Task: estimate the DFT (r2SCAN) result for Cr2PdPt5 (Pbam).
Answer: states at the Fermi level per eV per atom of its element (Cr 3d) 1.27, states at the Fermi level per eV per atom of its element (Pd 4d) 1.06 and states at the Fermi level per eV per atom of its element (Pt 5d) 1.14